DFT results

[LDA] Ti3Pd3GeSi2 in P-62m: unit cell volume = 130.0 Å³, number of formula units Z = 1